Formula  Symmetry  Functional  Remark  Magnetic moment [μB/formula unit]
PbHfS3  Pnma  HSEsol  -  0.00
MgZnPbMnO6  R3  PBEsol+U  another spin order may be lower  3.0
Ga₃YN₄  P6₃mc  r2SCAN  -  0.00
IrRbSbO₆  P312  N12  another spin order may be lower  2.67